Boltzmann equation in r2SCAN predicts that Pb3BiNiNb3O13 [Cc] (temperature: 300) (remark: without scattering by spins) has an average lattice thermal conductivity at room temperature from the Boltzmann transport equation with r2SCAN of 0.94 W m⁻¹ K⁻¹, a lattice thermal conductivity along the least conductive direction at room temperature (BTE, r2SCAN) of 0.89 W m⁻¹ K⁻¹ and a κL anisotropy (max/min) at room temperature from the r²SCAN phonon BTE of 1.15. r2SCAN meta-GGA gives intermetallic Mg₂IrCu [P4/mmm] a calculated VBM–CBM gap of 0.00 eV.